First-principles data

[MS2] ordered Ga0.25Al0.75As (I-42m), neutral missing arsenic atom, supercell size: 32 atoms (remark: doubtful: the moment doesn't fit the electron count, so bands are partly filled on this k-mesh): net spin magnetic moment per cell = 0.702 μ_B, maximum atom-resolved spin moment = 0.092 μ_B
[HLE16] Na2Ga2GeSe6 (Fdd2), In substituting for Ge, 1 in 4 (remark: doubtful): net spin magnetic moment per cell = 1.001 μ_B
[BEEF-vdW] Zn3V2O8 (Cmce), Ca substituting for V, 1 in 4 (remark: doubtful: the run may have ended in a false, metastable or unconverged electronic or spin state): net spin magnetic moment per cell = 1.05 μ_B, maximum atom-resolved spin moment = 0.288 μ_B
[r2SCAN+D3(BJ)] O2I (P2_1/c), neutral missing iodine atom (4-fold site), supercell size: 24 atoms: net spin magnetic moment per cell = 1 μ_B, maximum atom-resolved spin moment = 0.256 μ_B
[r2SCAN meta-GGA] tetragonal tungstia (P4/ncc), rhodium at the tungsten position, Rh doping level: 12.5% (remark: doubtful: the moment doesn't fit the electron count, so bands are partly filled on this k-mesh): net spin magnetic moment per cell = 2.845 μ_B, maximum atom-resolved spin moment = 0.984 μ_B
[rVV10] selenium monosulfide (SeS) (P2_12_12_1), nitrogen at the sulfur position (site 2 of 2), 1 in every 16 substituted: net spin magnetic moment per cell = 1 μ_B, maximum atom-resolved spin moment = 0.224 μ_B
[SCAN] Ga3Al3P4As2 (P3m1), neutral missing aluminum atom (site 3 of 3), supercell size: 48 atoms (remark: doubtful: the moment doesn't fit the electron count, so bands are partly filled on this k-mesh): net spin magnetic moment per cell = 1.222 μ_B, maximum atom-resolved spin moment = 0.248 μ_B
[DFT (PBEsol)] ordered In0.5Al0.5P0.5Sb0.5 (P1), neutral missing indium atom (site 2 of 4), supercell size: 32 atoms (remark: doubtful: it relaxed to a cell whose proportions differ from the given one's by over 8%): net spin magnetic moment per cell = 0.294 μ_B, maximum atom-resolved spin moment = 0.049 μ_B
[HLE17] ordered In0.5Al0.5BP2 (Pmm2), neutral missing phosphorus atom (site 1 of 3), supercell size: 32 atoms: net spin magnetic moment per cell = 0.998 μ_B, maximum atom-resolved spin moment = 0.250 μ_B
[DFT (PBEsol)] Sn2TiO4 (P4_2/mbc), hafnium at the tin position, 1 in every 8 substituted (remark: doubtful: the moment doesn't fit the electron count, so bands are partly filled on this k-mesh): net spin magnetic moment per cell = 1.333 μ_B, maximum atom-resolved spin moment = 0.155 μ_B
[r2SCAN meta-GGA] K2BC3N3 (Fdd2), Ge substituting for N (5-fold site), 1 in 12: net spin magnetic moment per cell = 1 μ_B, maximum atom-resolved spin moment = 0.095 μ_B
[mBEEF] ADP (H6PNO4) (I-42d), germanium at the phosphorus position, 1 in every 4 substituted: net spin magnetic moment per cell = 1 μ_B